{"formula": "HoCu2Ge2", "sg": "I4/mmm", "xc": "r2SCAN", "shear modulus μ [GPa]": 61.7, "tensile modulus [GPa]": 157, "lateral contraction ratio ν": 0.27, "ρ [g/cm³]": 8.82, "bulk modulus of elasticity [GPa]": 113, "Ranganathan–Ostoja-Starzewski anisotropy index": 0.09}
{"formula": "intermetallic Ti4ZnAl5", "sg": "P4/m", "xc": "r2SCAN", "shear modulus μ [GPa]": 84.9, "tensile modulus [GPa]": 206, "lateral contraction ratio ν": 0.21, "ρ [g/cm³]": 4.13, "bulk modulus of elasticity [GPa]": 118, "Ranganathan–Ostoja-Starzewski anisotropy index": 0.48}
{"formula": "strontium chromium niobium oxide Sr4CrNb3O12", "sg": "Im-3m", "xc": "r2SCAN+U", "shear modulus μ [GPa]": 96.1, "tensile modulus [GPa]": 245, "lateral contraction ratio ν": 0.28, "ρ [g/cm³]": 5.68, "bulk modulus of elasticity [GPa]": 183, "Ranganathan–Ostoja-Starzewski anisotropy index": 0.14}
{"formula": "intermetallic Mg3HfIr4", "sg": "P4/mmm", "xc": "r2SCAN", "shear modulus μ [GPa]": 91.5, "tensile modulus [GPa]": 234, "lateral contraction ratio ν": 0.28, "ρ [g/cm³]": 13.8, "bulk modulus of elasticity [GPa]": 177, "Ranganathan–Ostoja-Starzewski anisotropy index": 0.18}
{"formula": "titanium niobium telluride Ti4NbTe8", "sg": "C2/m", "xc": "r2SCAN+rVV10", "shear modulus μ [GPa]": 31, "tensile modulus [GPa]": 77}
{"formula": "WNiB", "sg": "Pnma", "xc": "r2SCAN", "shear modulus μ [GPa]": 178, "tensile modulus [GPa]": 453, "lateral contraction ratio ν": 0.28, "ρ [g/cm³]": 13.7, "bulk modulus of elasticity [GPa]": 335, "Ranganathan–Ostoja-Starzewski anisotropy index": 0.25}
{"formula": "ScMg15", "sg": "P-6m2", "xc": "r2SCAN", "shear modulus μ [GPa]": 23.0, "tensile modulus [GPa]": 58.1, "lateral contraction ratio ν": 0.26, "ρ [g/cm³]": 1.87, "bulk modulus of elasticity [GPa]": 41.0, "Ranganathan–Ostoja-Starzewski anisotropy index": 0.38}
{"formula": "VMoGaC", "sg": "P63mc", "xc": "r2SCAN", "shear modulus μ [GPa]": 123, "tensile modulus [GPa]": 306, "lateral contraction ratio ν": 0.24, "ρ [g/cm³]": 7.59, "bulk modulus of elasticity [GPa]": 198, "Ranganathan–Ostoja-Starzewski anisotropy index": 0.32}
{"formula": "MnBaO2Se", "sg": "Cmcm", "xc": "r2SCAN", "shear modulus μ [GPa]": 26.5, "tensile modulus [GPa]": 68.1, "lateral contraction ratio ν": 0.29, "ρ [g/cm³]": 4.87, "bulk modulus of elasticity [GPa]": 43.8, "Ranganathan–Ostoja-Starzewski anisotropy index": 2.4}
{"formula": "lanthanum manganese rhodium arsenide La2MnRh3As4", "sg": "P-4m2", "xc": "r2SCAN", "shear modulus μ [GPa]": 41.9, "tensile modulus [GPa]": 113, "lateral contraction ratio ν": 0.35, "ρ [g/cm³]": 8.23, "bulk modulus of elasticity [GPa]": 121, "Ranganathan–Ostoja-Starzewski anisotropy index": 0.20}
{"formula": "thallium scandium selenide TlScSe2", "sg": "R-3m", "xc": "r2SCAN+rVV10", "shear modulus μ [GPa]": 29.8, "tensile modulus [GPa]": 74.9, "lateral contraction ratio ν": 0.25, "ρ [g/cm³]": 6.59, "bulk modulus of elasticity [GPa]": 50.9, "Ranganathan–Ostoja-Starzewski anisotropy index": 0.69}
{"formula": "Ti3InN", "sg": "Pm-3m", "xc": "r2SCAN", "shear modulus μ [GPa]": 68, "tensile modulus [GPa]": 177}
{"formula": "GeSi2", "sg": "I41/amd", "xc": "r2SCAN", "shear modulus μ [GPa]": 65, "tensile modulus [GPa]": 157}
{"formula": "rubidium barium tantalum oxide RbBa2Ta3O10", "sg": "P4/mmm", "xc": "r2SCAN", "shear modulus μ [GPa]": 31, "tensile modulus [GPa]": 83}
{"formula": "intermetallic Cu2Au6Sn", "sg": "C2/m", "xc": "r2SCAN", "shear modulus μ [GPa]": 15.8, "tensile modulus [GPa]": 45.1, "lateral contraction ratio ν": 0.43, "ρ [g/cm³]": 15.5, "bulk modulus of elasticity [GPa]": 97.2, "Ranganathan–Ostoja-Starzewski anisotropy index": 9.1}
{"formula": "intermetallic Ti3Ni2Rh", "sg": "P2/m", "xc": "r2SCAN", "shear modulus μ [GPa]": 51.9, "tensile modulus [GPa]": 142, "lateral contraction ratio ν": 0.37, "ρ [g/cm³]": 7.29, "bulk modulus of elasticity [GPa]": 177, "Ranganathan–Ostoja-Starzewski anisotropy index": 0.70}
{"formula": "Ni2V2O7", "sg": "P21/c", "xc": "r2SCAN+U", "shear modulus μ [GPa]": 58, "tensile modulus [GPa]": 150}
{"formula": "cobalt silicide CoSi64", "sg": "R-3m", "xc": "r2SCAN", "shear modulus μ [GPa]": 66.5, "tensile modulus [GPa]": 163, "lateral contraction ratio ν": 0.22, "ρ [g/cm³]": 2.38, "bulk modulus of elasticity [GPa]": 97.4, "Ranganathan–Ostoja-Starzewski anisotropy index": 0.24}
{"formula": "samarium iridium silicide SmIrSi3", "sg": "I4mm", "xc": "r2SCAN", "shear modulus μ [GPa]": 68.8, "tensile modulus [GPa]": 177, "lateral contraction ratio ν": 0.28, "ρ [g/cm³]": 8.15, "bulk modulus of elasticity [GPa]": 137, "Ranganathan–Ostoja-Starzewski anisotropy index": 0.04}
{"formula": "intermetallic V2MnAl", "sg": "Immm", "xc": "r2SCAN", "shear modulus μ [GPa]": 81.9, "tensile modulus [GPa]": 192, "lateral contraction ratio ν": 0.17, "ρ [g/cm³]": 5.59, "bulk modulus of elasticity [GPa]": 98.1, "Ranganathan–Ostoja-Starzewski anisotropy index": 0.58}
{"formula": "Na5SiAs3", "sg": "P21/c", "xc": "r2SCAN", "shear modulus μ [GPa]": 16.5, "tensile modulus [GPa]": 41.8, "lateral contraction ratio ν": 0.27, "ρ [g/cm³]": 2.99, "bulk modulus of elasticity [GPa]": 29.5, "Ranganathan–Ostoja-Starzewski anisotropy index": 0.49}
{"formula": "lanthanum rhodium arsenide LaRh2As2", "sg": "C2/m", "xc": "r2SCAN", "shear modulus μ [GPa]": 41.0, "tensile modulus [GPa]": 108, "lateral contraction ratio ν": 0.32, "ρ [g/cm³]": 8.47, "bulk modulus of elasticity [GPa]": 90.7, "Ranganathan–Ostoja-Starzewski anisotropy index": 2.1}
{"formula": "ytterbium silicide Yb8Si11", "sg": "Imm2", "xc": "r2SCAN", "shear modulus μ [GPa]": 51.3, "tensile modulus [GPa]": 122, "lateral contraction ratio ν": 0.19, "ρ [g/cm³]": 7.25, "bulk modulus of elasticity [GPa]": 66.3, "Ranganathan–Ostoja-Starzewski anisotropy index": 0.22}
{"formula": "HgCu2GeTe2S2", "sg": "Fmm2", "xc": "r2SCAN", "shear modulus μ [GPa]": 21.6, "tensile modulus [GPa]": 57.7, "lateral contraction ratio ν": 0.33, "ρ [g/cm³]": 6.18, "bulk modulus of elasticity [GPa]": 57.9}
{"formula": "barium gallium nitride Ba3GaN3", "sg": "P6_3/m", "xc": "r2SCAN", "shear modulus μ [GPa]": 22, "tensile modulus [GPa]": 57}
{"formula": "titanium tantalum carbide Ti7TaC8", "sg": "Fm-3m", "xc": "r2SCAN", "shear modulus μ [GPa]": 208, "tensile modulus [GPa]": 498}
{"formula": "intermetallic Ti6InBi", "sg": "Pm-3", "xc": "r2SCAN", "shear modulus μ [GPa]": 61, "tensile modulus [GPa]": 154}
{"formula": "vanadium silicide VSi", "sg": "P2_13", "xc": "r2SCAN", "shear modulus μ [GPa]": 85, "tensile modulus [GPa]": 223}
{"formula": "ZrSe2", "sg": "P21/m", "measured": "ZrSe2 (hexagonal, P-3m1): density 5.48 g/cm³", "xc": "r2SCAN", "shear modulus μ [GPa]": 31.8, "tensile modulus [GPa]": 82.2, "lateral contraction ratio ν": 0.29, "ρ [g/cm³]": 5.84, "bulk modulus of elasticity [GPa]": 65.0, "Ranganathan–Ostoja-Starzewski anisotropy index": 0.95}
{"formula": "PtSe2", "sg": "R-3m", "xc": "r2SCAN", "shear modulus μ [GPa]": 18, "tensile modulus [GPa]": 44}
{"formula": "thallium mercury cadmium telluride Tl2HgCd3Te5", "sg": "Cm", "xc": "r2SCAN+rVV10", "shear modulus μ [GPa]": 11, "tensile modulus [GPa]": 30}
{"formula": "intermetallic MgPd3Al3", "sg": "R-3m", "xc": "r2SCAN", "shear modulus μ [GPa]": 49.2, "tensile modulus [GPa]": 131, "lateral contraction ratio ν": 0.33, "ρ [g/cm³]": 6.27, "bulk modulus of elasticity [GPa]": 127, "Ranganathan–Ostoja-Starzewski anisotropy index": 0.98}